Calculated properties

We ran r2SCAN+U on Sr₆ScCrB₆O₁₈ in R3̄ (at 300 kelvin) and found that its a-axis κph within one 100 nm crystallite is 1.9 W m⁻¹ K⁻¹, its b-axis κph within one 100 nm crystallite is 1.9 W m⁻¹ K⁻¹ and its c-axis lattice thermal conductivity of a single 100 nm grain is 2.5 W m⁻¹ K⁻¹.
When SrMn₃P₃O₁₂ in Imma (at 600 kelvin) is calculated with r2SCAN+U, the a-axis κph within one 100 nm crystallite is 1.9 W m⁻¹ K⁻¹, the b-axis κph within one 100 nm crystallite is 1.4 W m⁻¹ K⁻¹ and the c-axis lattice thermal conductivity of a single 100 nm grain is 2.0 W m⁻¹ K⁻¹.
When SrLa2S2F4 in I4/mmm (at 300 K) is calculated with r²SCAN, the a-axis κph within one 100 nm crystallite is 3.1 W m⁻¹ K⁻¹, the b-axis κph within one 100 nm crystallite is 3.1 W m⁻¹ K⁻¹ and the c-axis lattice thermal conductivity of a single 100 nm grain is 2.3 W m⁻¹ K⁻¹.
We ran r2SCAN+U on Co(VO)₂(PO₄)₂·4H₂O in P1̄ (at 300 kelvin) and found that its c-axis lattice thermal conductivity of a single 100 nm grain is 2.8 W m⁻¹ K⁻¹.
We ran r²SCAN on Ca₂TeF₂ in I4/mmm (at 300 kelvin) and found that its a-axis κph within one 100 nm crystallite is 3.7 W m⁻¹ K⁻¹, its b-axis κph within one 100 nm crystallite is 3.7 W m⁻¹ K⁻¹ and its c-axis lattice thermal conductivity of a single 100 nm grain is 1.8 W m⁻¹ K⁻¹.
We ran r²SCAN on BaVS₃ (barium vanadium sulfide) in Cc (at 600 kelvin) and found that its a-axis κph within one 100 nm crystallite is 0.43 W m⁻¹ K⁻¹, its b-axis κph within one 100 nm crystallite is 0.46 W m⁻¹ K⁻¹ and its c-axis lattice thermal conductivity of a single 100 nm grain is 0.96 W m⁻¹ K⁻¹.
When monoclinic ruthenium tetraphosphide (at 300 kelvin) is calculated with r²SCAN, the a-axis κph within one 100 nm crystallite is 11 W m⁻¹ K⁻¹, the b-axis κph within one 100 nm crystallite is 11 W m⁻¹ K⁻¹ and the c-axis lattice thermal conductivity of a single 100 nm grain is 12 W m⁻¹ K⁻¹.
When Sr2Cu3O4Br2 in I4/mmm (at 300 K) is calculated with r²SCAN, the a-axis κph within one 100 nm crystallite is 3.9 W m⁻¹ K⁻¹, the b-axis κph within one 100 nm crystallite is 3.9 W m⁻¹ K⁻¹ and the c-axis lattice thermal conductivity of a single 100 nm grain is 0.88 W m⁻¹ K⁻¹.
We ran r²SCAN on Ca2BeSi2O7 in P-421m (at 300 K) and found that its a-axis κph within one 100 nm crystallite is 3.1 W m⁻¹ K⁻¹, its b-axis κph within one 100 nm crystallite is 3.1 W m⁻¹ K⁻¹ and its c-axis lattice thermal conductivity of a single 100 nm grain is 2.3 W m⁻¹ K⁻¹.
When SrSO₄ (strontium sulfate) in P2₁/c (at 600 kelvin) is calculated with r²SCAN, the c-axis lattice thermal conductivity of a single 100 nm grain is 1.1 W m⁻¹ K⁻¹.
We ran r²SCAN on WLiNa₃O₅ in P1̄ (at 300 kelvin) and found that its a-axis κph within one 100 nm crystallite is 2.2 W m⁻¹ K⁻¹, its b-axis κph within one 100 nm crystallite is 2.2 W m⁻¹ K⁻¹ and its c-axis lattice thermal conductivity of a single 100 nm grain is 1.6 W m⁻¹ K⁻¹.
When Nd2AlO3N in I4mm (at 600 K) is calculated with r²SCAN, the a-axis κph within one 100 nm crystallite is 3.9 W m⁻¹ K⁻¹, the b-axis κph within one 100 nm crystallite is 3.9 W m⁻¹ K⁻¹ and the c-axis lattice thermal conductivity of a single 100 nm grain is 2.9 W m⁻¹ K⁻¹.
We ran r²SCAN on WCa₂SrN₄ in Pmn2₁ (at 300 kelvin) and found that its a-axis κph within one 100 nm crystallite is 4.9 W m⁻¹ K⁻¹, its b-axis κph within one 100 nm crystallite is 2.8 W m⁻¹ K⁻¹ and its c-axis lattice thermal conductivity of a single 100 nm grain is 5.1 W m⁻¹ K⁻¹.
We ran r²SCAN on AgRu₂P₄O₁₄ in P1̄ (at 600 kelvin) and found that its a-axis κph within one 100 nm crystallite is 1.5 W m⁻¹ K⁻¹, its b-axis κph within one 100 nm crystallite is 1.3 W m⁻¹ K⁻¹ and its c-axis lattice thermal conductivity of a single 100 nm grain is 1.1 W m⁻¹ K⁻¹.
We ran r²SCAN on PdGaCrO6 in P42nm (at 300 K) and found that its a-axis κph within one 100 nm crystallite is 9.3 W m⁻¹ K⁻¹, its b-axis κph within one 100 nm crystallite is 9.3 W m⁻¹ K⁻¹ and its c-axis lattice thermal conductivity of a single 100 nm grain is 9.9 W m⁻¹ K⁻¹.
When RbPrS2 in R-3m (at 300 K) is calculated with r2SCAN+rVV10, the a-axis κph within one 100 nm crystallite is 3.3 W m⁻¹ K⁻¹, the b-axis κph within one 100 nm crystallite is 3.3 W m⁻¹ K⁻¹ and the c-axis lattice thermal conductivity of a single 100 nm grain is 1.6 W m⁻¹ K⁻¹.
When Tb2Te4O11 in C2/c (at 300 K) is calculated with r²SCAN, the a-axis κph within one 100 nm crystallite is 2.4 W m⁻¹ K⁻¹, the b-axis κph within one 100 nm crystallite is 1.8 W m⁻¹ K⁻¹ and the c-axis lattice thermal conductivity of a single 100 nm grain is 1.6 W m⁻¹ K⁻¹.
When BeCdTe₂ in Cm (at 300 kelvin) is calculated with r2SCAN+rVV10, the a-axis κph within one 100 nm crystallite is 1.9 W m⁻¹ K⁻¹, the b-axis κph within one 100 nm crystallite is 4.0 W m⁻¹ K⁻¹ and the c-axis lattice thermal conductivity of a single 100 nm grain is 2.9 W m⁻¹ K⁻¹.
When ScHoS₃ in Pnma (at 600 kelvin) is calculated with r²SCAN, the a-axis κph within one 100 nm crystallite is 1.0 W m⁻¹ K⁻¹, the b-axis κph within one 100 nm crystallite is 1.1 W m⁻¹ K⁻¹ and the c-axis lattice thermal conductivity of a single 100 nm grain is 0.90 W m⁻¹ K⁻¹.
We ran r²SCAN on CdZn4Se4S in Imm2 (at 300 K) and found that its a-axis κph within one 100 nm crystallite is 5.3 W m⁻¹ K⁻¹, its b-axis κph within one 100 nm crystallite is 3.1 W m⁻¹ K⁻¹ and its c-axis lattice thermal conductivity of a single 100 nm grain is 4.0 W m⁻¹ K⁻¹.
When NbMnMg₂O₆ in P1 (at 600 kelvin) is calculated with r2SCAN+U, the a-axis κph within one 100 nm crystallite is 3.5 W m⁻¹ K⁻¹, the b-axis κph within one 100 nm crystallite is 3.3 W m⁻¹ K⁻¹ and the c-axis lattice thermal conductivity of a single 100 nm grain is 3.4 W m⁻¹ K⁻¹.
When SrGa2B2O7 in Cmcm (at 300 K) is calculated with r²SCAN, the b-axis κph within one 100 nm crystallite is 2.1 W m⁻¹ K⁻¹ and the c-axis lattice thermal conductivity of a single 100 nm grain is 2.4 W m⁻¹ K⁻¹.
When ScLu₃O₆ in R3̄ (at 300 kelvin) is calculated with r²SCAN, the a-axis κph within one 100 nm crystallite is 6.1 W m⁻¹ K⁻¹, the b-axis κph within one 100 nm crystallite is 6.1 W m⁻¹ K⁻¹ and the c-axis lattice thermal conductivity of a single 100 nm grain is 5.2 W m⁻¹ K⁻¹.
We ran r2SCAN+rVV10 on K₂PtCl₄ (potassium tetrachloroplatinate) in P4/mmm (at 300 kelvin) and found that its a-axis κph within one 100 nm crystallite is 0.85 W m⁻¹ K⁻¹, its b-axis κph within one 100 nm crystallite is 0.85 W m⁻¹ K⁻¹ and its c-axis lattice thermal conductivity of a single 100 nm grain is 0.66 W m⁻¹ K⁻¹.